Calculated properties

Formula; Symmetry; Functional; Result
tetragonal carbon diselenide; P42/mnm; HSE06+D3; "unit cell volume 214.0 Å³; number of atoms in the cell 6; volume per atom 35.67 Å³"
monoclinic Hf2TiMoSi4; Pm; SevenNet-l3i5 (machine-learned potential); "unit cell volume 126.5 Å³; number of atoms in the cell 8"
orthorhombic GaInN2; Cmmm; PET-OMat-S (machine-learned potential); "unit cell volume 367.2 Å³; number of atoms in the cell 32"
tetragonal silver indium telluride; P-4m2; r2SCAN+D4; "unit cell volume 134.2 Å³; number of formula units Z 1"
tetragonal Y4Ag3Au; P4/mmm; r²SCAN; unit cell volume (8 atoms) 189.0 Å³
monoclinic LiCu3O2; P2; r²SCAN; unit cell volume (Z = 2) 149.9 Å³
rhombohedral Ti2Ni2GeSi; R3m; SevenNet-l3i5 (machine-learned potential); "unit cell volume (hexagonal axes) 524.5 Å³; number of formula units Z 6"
Ti2CSn MAX phase; P63/mmc; PET-MAD-S 1.6 (machine-learned potential); unit cell volume (Z = 2) 119.8 Å³